## orthorhombic Pt2RhTa (space group Amm2)
r2SCAN results
conventional cell volume: 242.9 Å³
number of formula units Z: 4

## tetragonal TiZrPb2O6 (space group P4/mmm)
BLYP results
conventional cell volume (10 atoms): 141.6 Å³
volume per atom: 14.16 Å³

## rhombohedral Al4GaP5 (space group R3m)
PET-OMat-S (machine-learned potential) results
conventional cell volume (hexagonal axes): 626.5 Å³
number of formula units Z: 3
volume per atom: 20.88 Å³

## triclinic GaNi8Pb7I8O48 (space group P1)
HSE06 results
conventional cell volume: 953.3 Å³
number of formula units Z: 1
volume per atom: 13.24 Å³

## orthorhombic AlPdZr (space group Imma)
HSE06 results
conventional cell volume: 203.8 Å³
number of formula units Z: 4
volume per atom: 16.98 Å³

## Ag5Zn (space group P-6m2)
LAK results
conventional cell volume: 112.1 Å³
number of formula units Z: 1
volume per atom: 18.68 Å³

## orthorhombic Li2SiS3 (space group Cmc21)
r²SCAN+rVV10 results
conventional cell volume (24 atoms): 462.7 Å³

## NaCl-type KBr
PET-OMAD-S (machine-learned potential) results
conventional cell volume (8 atoms): 280.9 Å³